{"compound": "erbium cobalt boride ErCo4B4", "space_group": "P42/nmc, tetragonal", "method": "r2SCAN", "plasma energy ħω_p [eV]": 2.11, "root mean square (RMS) electron velocity on the Fermi surface [×10⁵ m/s]": 2.15, "figure of merit ρ_0λ [×10⁻¹⁶ Ω m²]": 27.3, "minimum plasma frequency [eV]": 1.31, "plasma frequency along the direction where it is highest [eV]": 2.41, "resistivity–mean free path product along the best axis [×10⁻¹⁶ Ω m²]": 21.9}
{"compound": "C7H14N4OS", "space_group": "P-1", "method": "r²SCAN+rVV10", "average C Bader charge [e]": 0.34, "average H Bader charge [e]": 0.15, "average O Bader charge [e]": -0.78, "average N Bader charge [e]": -0.90, "average S Bader charge [e]": -0.06}
{"compound": "cesium thallium vanadium iodide Cs2TlVI6", "space_group": "C2/m, monoclinic", "method": "r²SCAN+U+rVV10", "occupied V 3d band centre relative to the VBM [eV]": -1.60, "I 5p PDOS per atom integrated over occupied states": 5.5, "occupied I 5p band centre relative to the VBM [eV]": -1.38}
{"compound": "Zn2Ge2As3P", "space_group": "C2, monoclinic", "system": "Al-on-Ge substitution, in the growth that favours it most", "method": "r²SCAN with HSE06 band edges", "energy of formation for net charge 0 with the electron chemical potential at the VBM [eV]": 0.57, "energy of formation for net charge -1 with the electron chemical potential at the VBM [eV]": 0.59}